Calculated properties

Calculations on TaTi$_{2}$C$_{2}$N (space group P6$_{3}$/mmc) with r²SCAN, from the Fermi surface yield a mean free-carrier plasma frequency ω$_{pl}$ of 2.36 eV.

Calculations on Mg2Pd3Au (space group Cmmm) with r²SCAN, from the Fermi surface yield a mean free-carrier plasma frequency ω$_{pl}$ of 5.98 eV.